crystal & symmetry & case & experimental value & theory & remark & result \\
\hline
orthorhombic silver thioarsenate & Pmn2$_1$, no. 31 & H$_{i}$ defect & - & r2SCAN with HSE06 band edges & - & (+1/−1) transition level above the valence band 0.97 eV; (+1/−1) transition level below the conduction band 0.60 eV \\
Sc6Ag2Al & Immm & - & - & r2SCAN & - & Sc 3d orbital occupancy per atom 1.8; occupied Sc 3d band centre relative to E$_F$ -1.18 eV; Ag 4d orbital occupancy per atom 9.7; occupied Ag 4d band centre relative to E$_F$ -5.70 eV; Al 3p orbital occupancy per atom 2.9; occupied Al 3p band centre relative to E$_F$ -2.07 eV \\
trigonal RuCu$_4$Al$_3$ & P3m1, no. 156 & - & - & PBEsol & - & frequency of the lowest Γ-point optical mode (negative values denote imaginary frequencies) 47.37 cm^-1; ρ$_{ph}$(300 K) in the ab plane 33.14 micro-ohm cm; ρ$_c$ (phonon-limited, 300 K) 31.09 micro-ohm cm; EPC constant λ 0.723; mean free path l$_e$ of conduction electrons at 300 K 5.518 nm \\
hexagonal TiZnAl & P6$_3$/mmc, no. 194 & - & - & HSE06 & - & arithmetic mean of the Voigt and Reuss shear moduli 90.02 GPa; modulus of elasticity (Hill average) 215.0 GPa; C$_{11}$ 237.8 GPa; C$_{12}$ 72.76 GPa; C$_{13}$ 50.91 GPa; C$_{33}$ 231.9 GPa \\
trigonal Ti$_2$SiSe$_2$ & P$\bar{3}$m1, no. 164 & - & - & r2SCAN & - & V/N 20.6 Å³/atom \\
K4Y3SbSe8 & R-3m & - & - & r2SCAN+rVV10 & - & average Bader volume of K 21.2 Å^3; average Bader volume of Y 15.4 Å^3; average Bader volume of Sb 22.1 Å^3; average Bader volume of Se 38.1 Å^3 \\
orthorhombic Hf$_3$VN$_4$ & Pmmm, no. 47 & - & - & MACE-MPA-0 (machine-learned potential) & - & frequency of the lowest Γ-point optical mode (negative values denote imaginary frequencies) 86.05 cm^-1 \\
cubic TaAl & P2$_1$3, no. 198 & lattice parameters set to TaSn values & unstrained TaAl (phase not stated): band gap = 0 eV (metallic, no gap) & HSE06 & - & calculated energy gap 0.00 eV \\
tetragonal BeCuGe$_2$As$_4$ & I$\bar{4}$2m, no. 121 & - & - & r2SCAN & - & formation enthalpy -0.11 eV atom⁻¹ \\
NbCoRhPd & Pmmm & - & - & r2SCAN & - & absolute value of eQV_zz/h at the palladium nucleus 46.0 MHz; highest-frequency Pd NQR line 13.1 MHz \\
trigonal CdZn$_5$Se$_2$Te$_4$ & P3m1, no. 156 & - & - & SCAN & doubtful: it includes the strain energy of another functional's geometry & formation enthalpy -0.53 eV atom⁻¹ \\
BaCu(CO3)2 & P-1 & - & - & r2SCAN & - & elastic tensor component C$_{45}$ -1.0 GPa; elastic tensor component C$_{46}$ -0.2 GPa; elastic tensor component C$_{56}$ 19.2 GPa \\